crystal	space group	system	method	0–0 transition energy for electron capture starting from charge state 0 [eV]	relaxation energy for electron capture in charge state 0 [eV]	mean phonon energy Eph for capture of an electron by the 0 charge state [meV]	lower limit on the Huang–Rhys factor for electron capture by a center of charge 0	classical activation energy for non-radiative electron capture by a centre of charge 0 [eV]	PL band maximum ħω_max for radiative capture of a CBM electron in charge state 0 [eV]
AlVO4	C2/m	Mg on Al's site	r²SCAN with HSE06 band edges	3.12	0.85	71	11.9	1.51	2.27